Computed values

Cs3K4AsTe2 in P63/mmc by DFT-PBE => unit-cell volume (Z = 2) 995.0 Å³
ThNCl in P4/nmm by r2SCAN+D3(BJ)-ATM => unit-cell volume (6 atoms) 116.1 Å³